Simulation summary

Crystal, Symmetry, Method, Result
I₅K₂P, "I4mm, tetragonal", r2SCAN+rVV10, volume of the conventional unit cell (16 atoms) 666.9 Å³
Ni2CrWO8, P2, r2SCAN, volume of the conventional unit cell (Z = 1) 119.5 Å³
CuF₄Li₂, "P2/c, monoclinic", r2SCAN, volume of the conventional unit cell 146.6 Å³; number of formula units Z 2; volume per atom 10.47 Å³
NbPtS₄, "P2/m, monoclinic", PBE+D3(BJ), volume of the conventional unit cell (6 atoms) 113.1 Å³